First-principles data

According to r2SCAN+U, Cs3MnO3 (P-1) has a rms displacement at 298 K (O, a) of 0.126 Å, a rms displacement at 298 K (O, b) of 0.153 Å and a rms displacement at 298 K (O, c) of 0.148 Å.
According to r2SCAN+rVV10, RbBiSnS3 (P21/m) has an energy above hull of 34 meV/atom, a cohesive energy of 3.44 eV/atom, a density of 4.81 g/cm³ and a formation energy with spin-orbit coupling of -0.702 eV/atom.